DFT results

| compound | symmetry | functional | result |
|---|---|---|---|
| NbSe<sub>2</sub> | No. 59 | r2SCAN+rVV10 | unit-cell volume (Z = 16) 1062 Å³; volume per atom 22.13 Å³ |
| Bi2O2Te | I4/mmm | MACE-MPA-0 (machine-learned potential) | volume of the conventional unit cell (10 atoms) 205.8 Å³ |
| rock salt SrTe | - | TPSS | conventional cell volume 303.0 Å³; number of formula units Z 4; volume per atom 37.88 Å³ |
| WO3 | P21 | DFT (r2SCAN) | volume of the conventional unit cell (Z = 20) 1081 Å³; volume per atom 13.51 Å³ |
| CdIn<sub>2</sub>GeO<sub>6</sub> | No. 187 | DFT (PBEsol) | unit-cell volume 130.9 Å³; number of formula units Z 1; volume per atom 13.09 Å³ |
| MnP-type PdSi | Pnma | rev-vdW-DF2 | volume of the conventional unit cell (8 atoms) 119.3 Å³ |
| TaNbW<sub>2</sub>SSe<sub>7</sub> | No. 6 | PBE+D3(BJ) | conventional cell volume 242.8 Å³; number of formula units Z 1 |
| IrPtAl2 | P4/mmm | hybrid DFT (HSE06) | volume of the unit cell 55.28 Å³; number of atoms in the cell 4 |
| Cu<sub>2</sub>In<sub>3</sub>Sn | No. 65 | PET-OMAD-S (machine-learned potential) | volume of the unit cell (12 atoms) 247.3 Å³ |
| Sc2Cd3Sn3 | P63/mcm | DFT (r2SCAN) | unit cell volume (Z = 2) 389.8 Å³; volume per atom 24.36 Å³ |
| HfZn<sub>3</sub> | No. 63 | DFT (r2SCAN) | cell volume V 251.2 Å³; number of formula units Z 4 |
| RuCuAl | No. 216 | DFT (PBEsol) | unit cell volume (12 atoms) 176.1 Å³ |
| BaSb2O6 | P-31m | DFT (r2SCAN) | unit cell volume (9 atoms) 142.6 Å³ |
| AgAu5 | P4/mmm | DFT (r2SCAN) | unit-cell volume 104.9 Å³; number of atoms in the cell 6 |
| TiPtAl | No. 194 | DFT (r2SCAN) | unit-cell volume (Z = 2) 91.86 Å³ |
| Ni(NO<sub>3</sub>)<sub>2</sub> | No. 2 | r2SCAN+U+rVV10 | cell volume V (Z = 2) 200.2 Å³ |